Computed values

## SrNb4O6(001)/CaIn2P2(10-10) stack
r²SCAN+rVV10 with HSE06 band edges results
remark: this method failed a lab check: a barrier's change between two metals on one substrate
n-type barrier height: 1.10 eV
p-type barrier height: 0.0440 eV

## RuIrGaSi [F-43m], 99Ru Mössbauer spectrum
r2SCAN results
δ(Ru) relative to metallic Ru: -0.61 mm/s
Ru Mössbauer quadrupole coupling constant e²qQ: 0.00 mm/s